Calculated properties

Crystal; Space group; Theory; Result
Mo6ScNa9O24; R-3; r2SCAN + SOC; "energy separation of the spin-split valence bands 0.00 meV; valence-band spin-splitting strength αv 0.00 eV Å; energy separation of the spin-split conduction bands 0.00 meV; SOC-induced spin-splitting parameter α (conduction band) 0.00 eV Å"
C15H15ClCuN3; Cmc21; r2SCAN + SOC; "energy separation of the spin-split valence bands 10 meV; energy separation of the spin-split conduction bands 0.00 meV"
Ag8Ba2S7; Pmn21; r2SCAN + SOC; "energy separation of the spin-split valence bands 0.00 meV; energy separation of the spin-split conduction bands 0.00 meV"
KLuO2; R-3m; r2SCAN + SOC; "energy separation of the spin-split valence bands 0.00 meV; valence-band spin-splitting strength αv 0.00 eV Å; energy separation of the spin-split conduction bands 0.00 meV; SOC-induced spin-splitting parameter α (conduction band) 0.00 eV Å"
NbLaO4; Cmc21; r2SCAN + SOC; "energy separation of the spin-split valence bands 17 meV; energy separation of the spin-split conduction bands 2 meV"
Ba2YC2O6F3; Pbcn; r2SCAN + SOC; "energy separation of the spin-split valence bands 0.00 meV; valence-band spin-splitting strength αv 0.00 eV Å; energy separation of the spin-split conduction bands 0.00 meV; SOC-induced spin-splitting parameter α (conduction band) 0.00 eV Å"
AuRbSe; Pmma; r2SCAN + SOC; "energy separation of the spin-split valence bands 0.00 meV; valence-band spin-splitting strength αv 0.00 eV Å; energy separation of the spin-split conduction bands 0.00 meV; SOC-induced spin-splitting parameter α (conduction band) 0.00 eV Å"
Ag2K3CsP2; Pm; r2SCAN + SOC; "energy separation of the spin-split valence bands 3 meV; energy separation of the spin-split conduction bands 0.00 meV; SOC-induced spin-splitting parameter α (conduction band) 0.16 eV Å"
InTa7O19; P-6c2; r2SCAN + SOC; "energy separation of the spin-split valence bands 0.00 meV; energy separation of the spin-split conduction bands 0.00 meV"
Ga10Pb3GeO20; C2/m; r2SCAN + SOC; "energy separation of the spin-split valence bands 0.00 meV; valence-band spin-splitting strength αv 0.00 eV Å; energy separation of the spin-split conduction bands 0.00 meV; SOC-induced spin-splitting parameter α (conduction band) 0.00 eV Å"
PtH2Cl6; C2/c; r2SCAN + SOC; "energy separation of the spin-split valence bands 0.00 meV; valence-band spin-splitting strength αv 0.00 eV Å; energy separation of the spin-split conduction bands 0.00 meV; SOC-induced spin-splitting parameter α (conduction band) 0.00 eV Å"
ZnF2·2H2O; C2/m; r2SCAN + SOC; "energy separation of the spin-split valence bands 0.00 meV; valence-band spin-splitting strength αv 0.00 eV Å; energy separation of the spin-split conduction bands 0.00 meV; SOC-induced spin-splitting parameter α (conduction band) 0.00 eV Å"
NbB5O10; P21/c; r2SCAN + SOC; "energy separation of the spin-split valence bands 0.00 meV; valence-band spin-splitting strength αv 0.00 eV Å; energy separation of the spin-split conduction bands 0.00 meV; SOC-induced spin-splitting parameter α (conduction band) 0.00 eV Å"
MgK2S2; Ibam; r2SCAN + SOC; "energy separation of the spin-split valence bands 0.00 meV; valence-band spin-splitting strength αv 0.00 eV Å; energy separation of the spin-split conduction bands 0.00 meV; SOC-induced spin-splitting parameter α (conduction band) 0.00 eV Å"
K6Te2Se; Immm; r2SCAN + SOC; "energy separation of the spin-split valence bands 0.00 meV; valence-band spin-splitting strength αv 0.00 eV Å; energy separation of the spin-split conduction bands 0.00 meV; SOC-induced spin-splitting parameter α (conduction band) 0.00 eV Å"
Ge3Sb4O12; I-43d; r2SCAN + SOC; "energy separation of the spin-split valence bands 0.00 meV; energy separation of the spin-split conduction bands 0.00 meV"
Ag2HgSeCl2; Cmc21; r2SCAN + SOC; "energy separation of the spin-split valence bands 9 meV; energy separation of the spin-split conduction bands 0.00 meV"
Cd2MgRb3Cl9; P-3m1; r2SCAN + SOC; "energy separation of the spin-split valence bands 0.00 meV; valence-band spin-splitting strength αv 0.00 eV Å; energy separation of the spin-split conduction bands 0.00 meV; SOC-induced spin-splitting parameter α (conduction band) 0.00 eV Å"
CdLa2O2S2; P42/nmc; r2SCAN + SOC; "energy separation of the spin-split valence bands 0.00 meV; valence-band spin-splitting strength αv 0.00 eV Å; energy separation of the spin-split conduction bands 0.00 meV; SOC-induced spin-splitting parameter α (conduction band) 0.00 eV Å"
CsRbHCl; R3m; r2SCAN + SOC; "energy separation of the spin-split valence bands 31 meV; energy separation of the spin-split conduction bands 0.00 meV"
BeTlKF6; P21/m; r2SCAN + SOC; "energy separation of the spin-split valence bands 0.00 meV; valence-band spin-splitting strength αv 0.00 eV Å; energy separation of the spin-split conduction bands 0.00 meV; SOC-induced spin-splitting parameter α (conduction band) 0.00 eV Å"
wolframite-type NbInO4; -; r2SCAN + SOC; "energy separation of the spin-split valence bands 0.00 meV; valence-band spin-splitting strength αv 0.00 eV Å; energy separation of the spin-split conduction bands 0.00 meV; SOC-induced spin-splitting parameter α (conduction band) 0.00 eV Å"
Ba2Sb2O2Se3; C2/m; r2SCAN + SOC; "energy separation of the spin-split valence bands 0.00 meV; valence-band spin-splitting strength αv 0.00 eV Å; energy separation of the spin-split conduction bands 0.00 meV; SOC-induced spin-splitting parameter α (conduction band) 0.00 eV Å"
CdTcO4I; C2/m; r2SCAN + SOC; "energy separation of the spin-split valence bands 0.00 meV; valence-band spin-splitting strength αv 0.00 eV Å; energy separation of the spin-split conduction bands 0.00 meV; SOC-induced spin-splitting parameter α (conduction band) 0.00 eV Å"
C8H12O2; P21; r2SCAN + SOC; "energy separation of the spin-split valence bands 1 meV; energy separation of the spin-split conduction bands 0.00 meV"
C3H3Cu3I3N3; Pnma; r2SCAN + SOC; "energy separation of the spin-split valence bands 0.00 meV; valence-band spin-splitting strength αv 0.00 eV Å; energy separation of the spin-split conduction bands 0.00 meV; SOC-induced spin-splitting parameter α (conduction band) 0.00 eV Å"
GaNa3F6; R-3; r2SCAN + SOC; "energy separation of the spin-split valence bands 0.00 meV; valence-band spin-splitting strength αv 0.00 eV Å; energy separation of the spin-split conduction bands 0.00 meV; SOC-induced spin-splitting parameter α (conduction band) 0.00 eV Å"
RbVOCl4; C2; r2SCAN + SOC; "energy separation of the spin-split valence bands 1 meV; energy separation of the spin-split conduction bands 0.00 meV"
C21H14F2OS; P21; r2SCAN + SOC; "energy separation of the spin-split valence bands 1 meV; energy separation of the spin-split conduction bands 0.00 meV"
RbLiGa2Cl8; R-3; r2SCAN + SOC; "energy separation of the spin-split valence bands 0.00 meV; valence-band spin-splitting strength αv 0.00 eV Å; energy separation of the spin-split conduction bands 0.00 meV; SOC-induced spin-splitting parameter α (conduction band) 0.00 eV Å"
C16H14O2; P21212; r2SCAN + SOC; "energy separation of the spin-split valence bands 0.00 meV; energy separation of the spin-split conduction bands 0.00 meV"
GaKRb2Sb2; Ibam; r2SCAN + SOC; "energy separation of the spin-split valence bands 0.00 meV; valence-band spin-splitting strength αv 0.00 eV Å; energy separation of the spin-split conduction bands 0.00 meV; SOC-induced spin-splitting parameter α (conduction band) 0.00 eV Å"